Simulation summary

Crystal; Space group; Case; Method; Remark; Result; expt.
trigonal RaSb₂O₆; P-31m; under biaxial strain of +1.5% in the (0001) plane; r²SCAN; -; "energy relative to the unstrained cell 5.614 meV/atom; mean in-plane stress, positive in tension 3.787 GPa"; -
rhombohedral CuBe₂AlO₄; R-3m; -; r2SCAN+U; -; calculated least direct gap 3.35 eV; -
Ba₃MgNb₂O₉(11-20) grown on MnF₂(110), fit 2; -; -; r2SCAN+rVV10; -; "work of separation 1.40 J/m²; shortest distance across 1.99 Å; interface dipole -0.754 eV"; -
cubic zinc rhodium oxide (ZnRh₂O₄); Fd-3m; -; r2SCAN with spin–orbit coupling; The undoped crystal's own electrons and holes change the coefficient by 10 μV/K or more up to 10¹⁸ per cm³ at 900 K, and the second set's often at heavier doping and lower temperature too. Those values hang on the gap, and on giving electrons and holes the same relaxation time. r2SCAN usually makes a gap too narrow. HSE06 gives these bands a gap of 2.92 eV; undoped Seebeck coefficient with scattering by density of states (900 K) -790 μV/K; -
NbNi3; P63/mmc; -; GGA-PBEsol; without LO-TO splitting; top optical phonon 271 cm-1; -
tetragonal La₂Pd₄AgAl₃; P-4m2; -; r²SCAN; -; "electrons per atom (filled shells, Ag 4d) 9.8; band centre from the Fermi level (filled shells, Ag 4d) -5.04 eV; electrons per atom (filled shells, Al 3p) 2.1; band centre from the Fermi level (filled shells, Al 3p) -2.64 eV"; -
rhombohedral KInF₃; R-3; -; GGA-PBEsol; -; bulk modulus 34 GPa; -
monoclinic GaSbF₆; C2/m; -; HSE; -; "electronic permittivity 2.48; refractive index 1.58; birefringence 0.012; reflectance below the gap 0.050; electronic polarisability 9.75 Å³ per formula unit"; -
hexagonal Al₅C₃N; P6₃mc; -; GGA-PBEsol; -; "shear modulus (Hill average) 112.9 GPa; Young's modulus (Hill average) 277.4 GPa; elastic constant C11 334.8 GPa; elastic constant C12 120.6 GPa; elastic constant C13 61.33 GPa"; -
orthorhombic indium sesquioxide (In₂O₃); Cmc2₁; under biaxial strain of +1.5% in the (001) plane; HSE; -; mean electron mass 0.30 m_e; unstrained In2O3 (cubic, Ia-3): electron mass 0.3 m_e
rhombohedral ScZr₂Ru₄Ga; R-3m; -; r²SCAN; -; "resistivity rise at 300 K 0.37 % per K; resistivity at 77 K 2.1 μΩ cm; resistivity of 8nm wire along best of three axes at 300 K 33 μΩ cm; current weighted mean free path at 300 K 13 nm; Drude lifetime at 300 K 20 fs; electronic thermal conductivity by Wiedemann Franz at 300 K 51 W/(m K)"; -
tetragonal Rb₂GeCl₅F; I4mm; -; r2SCAN+rVV10 shifted to the HSE06 gap; -; "onset of direct absorption at 1 per μm 4.34 eV; calculated onset above band gap 0.58 eV; onset of direct absorption at 10 per μm 4.97 eV; direct absorption at 589 nm 0.00 per μm; efficiency of an ideal solar cell 0.5 μm thick by direct absorption 0.0 %"; -
TiSe₂(0001) grown on Pa(110); -; -; r2SCAN+rVV10; -; "work of separation 2.04 J/m²; shortest distance across 2.82 Å; contact potential 1.97 eV"; -
tetragonal Hf₂MnRu; P4/mmm; -; r²SCAN; -; "absorption of a small sphere in water (400 to 700 nm) 14 μm²/μm³; absorption of a small sphere in water (700 to 1350 nm) 4.3 μm²/μm³"; -
rhombohedral Fe₆CoGe; R-3m; -; r²SCAN; -; energy of formation -0.1 eV/atom; -
monoclinic ZnGa₈Al₂; C2/m; -; r²SCAN; -; "colour CIELAB (L*) 95; colour CIELAB (a*) 0.00; colour CIELAB (b*) 0.00; colour CIELAB (C*) 0.00"; -
trigonal Ba₃CaCo₂O₈; P-3m1; -; r2SCAN+U; -; "elastic constant (C11) 119 GPa; elastic constant (C12) 55.5 GPa; elastic constant (C13) 49.2 GPa; elastic constant (C33) 183 GPa; elastic constant (C44) 31.4 GPa; elastic constant (C14) -14.1 GPa"; -
triclinic In₅AlN₅As; P1; neutral vacant In site (site 1 of 5), vs. pure elements, 24 atoms/cell; r2SCAN+D3(BJ); doubtful: it includes the strain energy of another functional's geometry; defect formation energy 2.0 eV; -
C3H7NO2; P212121; -; r2SCAN+rVV10; -; "field gradient Vzz (N) -3.23 ×10²¹ V/m²; field gradient's asymmetry (N) 0.90; quadrupole coupling size (N) 1.60 MHz; highest NQR line (N) 1.56 MHz"; -
triclinic Sr₅Bi₃O₁₂; P-1; -; r²SCAN; -; "electrons per atom (filled shells, Bi 6s) 1.1; band centre from the Fermi level (filled shells, Bi 6s) -9.48 eV; electrons per atom (filled shells, Bi 6p) 1.2; band centre from the Fermi level (filled shells, Bi 6p) -4.60 eV; electrons per atom (filled shells, O 2p) 5.1; band centre from the Fermi level (filled shells, O 2p) -2.60 eV"; -
(312) tetragonal K₂HgGeSe₄ surface; I-42m; -; r²SCAN; -; surface energy 0.3 J/m2; -
monoclinic BaAgVS₄; P2₁/m; -; r2SCAN with spin–orbit coupling; The undoped crystal's own electrons and holes change the coefficient by 10 μV/K or more up to 10¹⁸ per cm³ at 900 K, and the second set's often at heavier doping and lower temperature too. Those values hang on the gap, and on giving electrons and holes the same relaxation time. r2SCAN usually makes a gap too narrow; "undoped Seebeck coefficient (best conducting, 600 K) 312 μV/K; undoped Seebeck coefficient (best conducting, 900 K) 195 μV/K; undoped Seebeck coefficient (second, 900 K) 177 μV/K"; -
Ti₃Rh₅ on a 3C-SiC(100) substrate; -; -; r²SCAN; -; interface energy 1.51 J/m²; -
Re(0001) on a SnO2-terminated cubic perovskite-type BaSnO₃(001) substrate; -; -; r2SCAN+rVV10; this method failed a lab check: a work of adhesion's change between two substrates; "work of separation 2.09 J/m²; work of adhesion (at most twice the metal's surface energy) 2.09 J/m²; contact angle 110 degrees"; -